Task: estimate the DFT-r2SCAN result for LuN2Se3U2 [I4/mmm].
Answer: energy above the convex hull 0.0 meV per atom, cohesive energy 5.90 eV/atom, crystallographic density Dx 9.22 g/cm³ and ΔHf (incl. SOC) -1.870 eV/atom

Task: estimate the DFT-r2SCAN result for GaS5Sr2Ti [Cmc2_1].
Answer: modulus of the titanium nuclear quadrupole coupling e²Qq/h 37.9 MHz and Ti NQR frequency ν_NQR (highest line) 8.09 MHz

Q: What does DFT-r2SCAN give for CaPtGa3 [Cmcm]?
A: The abs. cross section per particle volume (small sphere in water, 400–700 nm) is 17 μm²/μm³ and the abs. cross section per particle volume (small sphere in water, 700–1350 nm) is 4.9 μm²/μm³.

Q: What does r2SCAN+rVV10 with HSE06 band edges give for cubic SrF2(110) deposited on rhombohedral RhF3(10-14)?
A: The valence band offset ΔEv (positive if lower in RhF3) is -1.99 eV and the conduction band offset ΔEc (positive if lower in RhF3) is 3.88 eV.

Task: estimate the DFT-PBEsol result for In6P2As3Sb [Pmm2].
Answer: wavenumber of the lowest-lying optical phonon at the Brillouin zone centre (negative if imaginary) 35.66 cm⁻¹, mean phonon thermal conductivity κph at a temperature of 300 K 11.92 W/(m·K) and average lattice thermal conductivity of the isotopically pure crystal at 300 K 11.94 W/(m·K)

Task: estimate the r2SCAN+rVV10 result for Br6Nd4S3 [C2/c].
Answer: cV(298 K) 0.269 J g⁻¹ K⁻¹

Task: estimate the DFT-r2SCAN result for a substitutional Sr impurity at the Hf site adjacent to a substitutional Y impurity at the Hf site in HfO2 (hafnium oxide) [Pca2_1] (remark: the host may rearrange around Sr_Hf–Y_Hf(+1); the host may rearrange around Sr_Hf(+1)).
Answer: Eb (positive = bound) for Sr_Hf^{+} + Y_Hf^{0} ⇌ (Sr_Hf-Y_Hf)^{+} 0.38 eV

Task: estimate the DFT-r2SCAN result for CScSnZr [P6_3mc].
Answer: DOS at EF with SOC 0.25 per eV per atom

Task: estimate the DFT-r2SCAN result for N3Zr4 [C2/m].
Answer: abs. cross section per particle volume (small sphere in water, 400–700 nm) 16 μm²/μm³ and abs. cross section per particle volume (small sphere in water, 700–1350 nm) 4.9 μm²/μm³

Task: estimate the r2SCAN+U result for MoNa2O6U [P2_1/c].
Answer: energy separation between the spin-up and spin-down valence band maxima 2.03 eV and energy of the other spin channel's band edge above the conduction band minimum 0.33 eV

Q: What does r2SCAN with HSE06 band edges give for a substitutional Cl impurity at the O site in triclinic magnesium pyroborate (2i site at (0.27, 0.72, 0.51), under the growth conditions most favorable for the defect)?
A: The defect formation energy with EF halfway between the VBM and CBM is 2.48 eV.

Task: estimate the DFT-r2SCAN result for Ba2BiInO6 [Fm-3m].
Answer: average net Bader charge per Ba atom 1.60 e, average net Bader charge per Bi atom 2.62 e, average net Bader charge per In atom 2.02 e and average net Bader charge per O atom -1.31 e

Q: What does DFT-r2SCAN give for Ca3Ru4Sn4 [I-43m]?
A: The wavelength of the reflectance dip is 560 nm and the reflectance at the dip is 36 %.

Task: estimate the DD-RSH-CAM result for interstitial O in BaNb2O6 [Pbam].
Answer: charge-state transition level (2+/0) referenced to the VBM 2.04 eV, charge-state transition level (2+/0) under the CBM 3.09 eV, charge-state transition level (0/2−) referenced to the VBM 3.08 eV and charge-state transition level (0/2−) under the CBM 2.05 eV

Task: estimate the DFT-r2SCAN result for Al6Ge2Ru [P-62m].
Answer: formation energy from the elements -0.18 eV/atom

Q: What does r2SCAN+rVV10 give for K2AgPa2Se6 [C2/c]?
A: The volume per atom is 31.6 Å^3/atom.

Q: What does DFT-r2SCAN give for BiMgO3 [R3] (evaluated at temperature T = 300 K)?
A: The median mean free path of heat-carrying phonons is 56 nm, the median speed of heat-carrying phonons is 2.6 km s⁻¹ and the median phonon lifetime (heat-carrying modes) is 17 ps.

Q: What does DFT-r2SCAN give for Zr6O [P-31m]?
A: The interband ε2 at 0.5 eV is 51, the interband ε2 at 0.75 eV is 47, the interband ε2 at 1 eV is 37, the interband ε2 at 1.25 eV is 34, the interband ε2 at 1.5 eV is 34 and the interband ε2 at 2 eV is 26.

Q: What does DFT-r2SCAN give for Hf2ZnAl3 [R-3m]?
A: The hafnium 5d occupation number per atom is 3.3, the DOS-weighted average of E − EF over occupied Hf 5d states is -1.81 eV, the zinc 3d occupation number per atom is 9.9, the DOS-weighted average of E − EF over occupied Zn 3d states is -7.76 eV, the aluminum 3p occupation number per atom is 2.5 and the DOS-weighted average of E − EF over occupied Al 3p states is -3.69 eV.

Task: estimate the DFT-r2SCAN result for Ga2Ti3Zn [P4/mmm].
Answer: interband ε2 at 0.5 eV 49, interband ε2 at 0.75 eV 43, interband ε2 at 1 eV 31, interband ε2 at 1.25 eV 23, interband ε2 at 1.5 eV 23 and interband ε2 at 2 eV 17

Q: What does DFT-r2SCAN give for GaHf2V3 [R-3m]?
A: The magnitude of the spin contribution to the vanadium magnetic moment in the presence of SOC is 1.24 μ_B and the net spin moment μS from a spin-orbit calculation is 1.34 μB per formula unit.

Q: What does r2SCAN with HSE06 band edges give for CuS on Si(111) (remark: this method failed its lab check)?
A: The Schottky barrier to the conduction band is 0.31 eV and the Schottky barrier to the valence band is 0.81 eV.

Q: What does DFT-r2SCAN give for TiAl3-type InPd3 [I4/mmm] (evaluated at temperature T = 600 K)?
A: The median mean free path of heat-carrying phonons is 3.0 nm, the median speed of heat-carrying phonons is 2.2 km s⁻¹ and the median phonon lifetime (heat-carrying modes) is 1.2 ps.

Q: What does r2SCAN+rVV10 give for RbAgMgSe2 [Cmme]?
A: The K/μ is 2.43, the longitudinal wave velocity is 2.85 km s⁻¹, the shear sound velocity is 1.47 km s⁻¹, the average sound velocity is 1.64 km s⁻¹, the Debye temperature is 161 K and the κph,min is 0.35 W/(m·K).

Q: What does DFT-r2SCAN give for LaMg3Pd2 [C2/m]?
A: The formation energy from the elements is -0.54 eV/atom.

Task: estimate the r2SCAN with HSE06 band edges result for Mg on Sc's site in MgScGaO4 [Imma] (remark: further charges may be stable).
Answer: charge-state transition level (0/−) referenced to the VBM 1.29 eV and charge-state transition level (0/−) under the CBM 3.49 eV

Q: What does r2SCAN+rVV10 give for AsTe4Y5 [I4/mmm]?
A: The DOS-weighted average of E − EF over occupied Te 5s states is -12.66 eV, the tellurium 5p occupation number per atom is 4.5 and the DOS-weighted average of E − EF over occupied Te 5p states is -4.34 eV.

Task: estimate the r2SCAN+rVV10 result for AlInTe3 [Cc].
Answer: compression modulus 26 GPa

Task: estimate the DFT-r2SCAN result for chalcopyrite silver aluminum sulfide.
Answer: shear modulus μ 21 GPa and Young's modulus of elasticity 56 GPa

Task: estimate the DFT-r2SCAN result for Bi2O11Sr6 [P1].
Answer: highest polar longitudinal optical phonon frequency 641 cm⁻¹

Task: estimate the DFT-r2SCAN result for Ag4Ga2Mg3 [C2/m].
Answer: maximum ρλ over the transport axes 18.2 ×10⁻¹⁶ Ω m²

Task: estimate the DFT-r2SCAN result for Co5Fe2Ir [I4/mmm].
Answer: abs. cross section per particle volume (small sphere in water, 400–700 nm) 13 μm²/μm³ and abs. cross section per particle volume (small sphere in water, 700–1350 nm) 4.4 μm²/μm³